Simulation summary

Q: What does r²SCAN give for B33 TiNi [Cmcm]?
A: The ρλ figure of merit along the worst transport axis is 28.9 ×10⁻¹⁶ Ω m².

Task: estimate the r²SCAN result for orthorhombic Au3InSn [No. 59].
Answer: ρλ figure of merit along the worst transport axis 14.1 ×10⁻¹⁶ Ω m²

Q: What does r²SCAN give for monoclinic CuZnAl [No. 11]?
A: The ρλ figure of merit along the worst transport axis is 34.9 ×10⁻¹⁶ Ω m².

Q: What does r²SCAN+rVV10 give for orthorhombic AgSe [No. 63]?
A: The ρλ figure of merit along the worst transport axis is 165 ×10⁻¹⁶ Ω m².

Task: estimate the r²SCAN result for monoclinic Co2Ni2Rh [No. 12].
Answer: ρλ figure of merit along the worst transport axis 9.36 ×10⁻¹⁶ Ω m² and spin polarisation of the current 42 %

Q: What does r²SCAN give for tetragonal MgNi8 [No. 139]?
A: The ρλ figure of merit along the worst transport axis is 8.96 ×10⁻¹⁶ Ω m² and the spin polarisation of the current is 64 %.

Task: estimate the r²SCAN result for PtZnSi [Pnma].
Answer: ρλ figure of merit along the worst transport axis 24.9 ×10⁻¹⁶ Ω m²

Q: What does r²SCAN+rVV10 give for rhombohedral As8Se3 [No. 166]?
A: The ρλ figure of merit along the worst transport axis is 128 ×10⁻¹⁶ Ω m².

Task: estimate the r²SCAN result for rhombohedral Ti2GeC [No. 166].
Answer: ρλ figure of merit along the worst transport axis 15.3 ×10⁻¹⁶ Ω m²

Q: What does r²SCAN give for monoclinic Y2AuGe [No. 11]?
A: The ρλ figure of merit along the worst transport axis is 42.6 ×10⁻¹⁶ Ω m².

Q: What does r²SCAN give for tetragonal Zr3Rh2Cu [No. 123]?
A: The ρλ figure of merit along the worst transport axis is 43.4 ×10⁻¹⁶ Ω m².

Task: estimate the r²SCAN result for orthorhombic Mg2CoRhAs2 [No. 72].
Answer: ρλ figure of merit along the worst transport axis 36.9 ×10⁻¹⁶ Ω m²

Q: What does r²SCAN give for orthorhombic Fe3Co2Pt3 [No. 71]?
A: The ρλ figure of merit along the worst transport axis is 14.4 ×10⁻¹⁶ Ω m² and the spin polarisation of the current is 52 %.

Q: What does r²SCAN give for tetragonal CaRu2Zn2C [No. 123]?
A: The ρλ figure of merit along the worst transport axis is 20.1 ×10⁻¹⁶ Ω m².

Task: estimate the r²SCAN result for orthorhombic YZrIn2 [No. 47].
Answer: ρλ figure of merit along the worst transport axis 32.9 ×10⁻¹⁶ Ω m²